When CMg2NTi4 (space group P-3m1, no. 164) is calculated with PBEsol, the unit cell volume is 118.2 Å³, the number of formula units Z is 1 and the volume per atom is 14.77 Å³.